Computed values

monoclinic Rb<sub>2</sub>SnZn<sub>2</sub>Te<sub>4</sub> (C2/m) by DFT-LDA => unit-cell volume (Z = 2) 571.5 Å³
tetragonal Al<sub>4</sub>ZnGa (P4/mmm) by SevenNet-0 (machine-learned potential) => unit-cell volume (Z = 1) 99.57 Å³, volume per atom 16.59 Å³
orthorhombic CoCuSn<sub>8</sub> (C222) by r2SCAN meta-GGA => unit-cell volume (Z = 2) 460.8 Å³
LiYSSe (R3m) by DFT-LDA => unit-cell volume (hexagonal axes) 242.2 Å³, number of atoms in the cell 12
hexagonal aluminium antimonide (P6<sub>3</sub>/mmc) by HSE06 hybrid DFT => unit-cell volume (Z = 2) 92.51 Å³
Au2Ag3 (R-3m) by MS0 => unit-cell volume (hexagonal axes) 252.1 Å³, number of atoms in the cell 15
Ca3TeO6 (P21/c) by HSE06 hybrid DFT => unit-cell volume 259.6 Å³, number of atoms in the cell 20, volume per atom 12.98 Å³
B2 NbRu (Pm-3m) by DFT (PBE) => unit-cell volume (Z = 1) 31.96 Å³
V7Te10 (P-1) by r2SCAN+rVV10 => unit-cell volume (17 atoms) 418.5 Å³
monoclinic C<sub>6</sub>H<sub>4</sub>CuN<sub>6</sub>O<sub>2</sub> (P2<sub>1</sub>/m) by r2SCAN+rVV10 => unit-cell volume 435.5 Å³, number of atoms in the cell 38
RuFe2Ni (P4/mmm) by DFT (PBEsol) => unit-cell volume (4 atoms) 46.14 Å³
CuMg14MnO16 (P4/mmm) by r2SCAN+U => unit-cell volume 300.8 Å³, number of atoms in the cell 32
tetragonal Sc<sub>4</sub>Co<sub>4</sub>Ge<sub>7</sub> (I4/mmm) by r2SCAN meta-GGA => unit-cell volume (60 atoms) 905.4 Å³
orthorhombic Fe<sub>4</sub>Co<sub>5</sub>Pt (Cmmm) by EAM (force field) => unit-cell volume 231.1 Å³, number of atoms in the cell 20
K42Ag10MnTe27 (C2) by r2SCAN meta-GGA => unit-cell volume 6861 Å³, number of formula units Z 2
rhombohedral Lu<sub>3</sub>CoO (R-3c) by PET-OMat-S (machine-learned potential) => unit-cell volume (hexagonal axes) 559.0 Å³, number of atoms in the cell 30, volume per atom 18.63 Å³